Crystal  Symmetry  System  Theory  Remark  Result
orthorhombic In2GaP3  Pmm2  P-site Sb (site 4 of 4), 1 in 12  vdW-DF-C09  doubtful: it includes the strain energy of another functional's geometry  ΔE_sub 0.7 eV
cubic Ba2ZnPtO6  Fm-3m  -  r2SCAN  -  mean atoms-in-molecules (AIM) basin volume for Ba 21.0 Å³; mean atoms-in-molecules (AIM) basin volume for Zn 8.3 Å³; mean atoms-in-molecules (AIM) basin volume for Pt 10.9 Å³; mean atoms-in-molecules (AIM) basin volume for O 11.9 Å³
monoclinic Zn4Ga5Al2  C2/m  -  r2SCAN  -  DOS at E_F 0.34 per eV per atom
rhombohedral Gd3InO6  R-3  at 600 K  r2SCAN  -  lattice contribution to the thermal conductivity 5.2 W/m-K; isotopically pure κ_ph 5.2 W/m-K; polycrystalline lattice thermal conductivity (100 nm grain size) 3.4 W/m-K; phonon thermal diffusivity 2.0 mm²/s; isochoric volumetric heat capacity 2.61 MJ/(m³ K); heat-capacity-weighted anharmonic phonon linewidth as a percentage of frequency 3.9
monoclinic Ag2CdSiSe3S  Cm  -  r2SCAN + SOC  The undoped crystal's own electrons and holes change the coefficient by 10 μV/K or more up to 10¹⁸ per cm³ at 900 K, and the second set's often at heavier doping and lower temperature too. Those values hang on the gap, and on giving electrons and holes the same relaxation time. r2SCAN usually makes a gap too narrow. HSE06 gives these bands a gap of 1.51 eV  Seebeck coefficient at zero doping and 600 K with 1/τ(E) ∝ DOS(E) -770 μV K⁻¹; Seebeck coefficient at zero doping and 900 K with 1/τ(E) ∝ DOS(E) -506 μV K⁻¹
ScNi5  F-43m  -  r2SCAN  -  modulus of elasticity in shear 86.9 GPa; elastic modulus 224 GPa; ν 0.29; volumetric mass density 7.69 g/cm3; inverse volume compressibility 175 GPa; universal anisotropy index A^U 0.06
CuZn2(AsO4)2  P-1  -  r2SCAN  -  square root of the a-axis mean-square displacement of Cu at 298 K 0.071 Å; b-axis RMS displacement of Cu at 298 K 0.085 Å; r.m.s. amplitude of thermal vibration of Cu along the c-axis at T = 298 K 0.105 Å; square root of the a-axis mean-square displacement of Zn at 298 K 0.091 Å; b-axis RMS displacement of Zn at 298 K 0.094 Å; r.m.s. amplitude of thermal vibration of Zn along the c-axis at T = 298 K 0.096 Å
tetragonal Ru2Be3  P4/mbm  -  r2SCAN  -  closest Be–Be contact distance 2.02 Å; Ru–Be nearest-neighbor distance 2.22 Å